First-principles data

FeSbSe [P21/c] / r2SCAN+rVV10 / magnetic moment per formula unit 0.00 μB
cobalt hexafluorosilicate [#148] / r2SCAN+U / total magnetic moment 0.00 μB/formula unit
Ni3Fe2Mn [#123] / DFT (LDA) (remark: another spin order may be lower) / net magnetic moment 7.39 μB per formula unit
TiCoLa2S5 [#26] / r2SCAN+rVV10 / magnetic moment 0.00 μB/formula unit
ScLiSe2 [#122] / DFT-r2SCAN / magnetic moment 0.00 μB per formula unit
KZnSO4Br [#85] / DFT-r2SCAN / net moment 0.00 μB per formula unit
Cd2In2Se5 [C2] / r2SCAN+rVV10 / total magnetic moment 0.00 μB per formula unit
PtAsSe [#198] / r2SCAN+rVV10 / magnetic moment 0.00 μB/formula unit
TiCuCl6 [#3] / r2SCAN+U+rVV10 / net magnetic moment 0.00 μB/formula unit
calcium zirconium borate [#176] / DFT-r2SCAN / magnetic moment per formula unit 0.00 μB
Y2Cs2S3 [#166] / r2SCAN+rVV10 / total magnetic moment 0.00 μB/formula unit
Pd4Fe2GeSi [#123] / DFT-PBEsol (remark: not the ground state) / total spin moment 5.82 μB/formula unit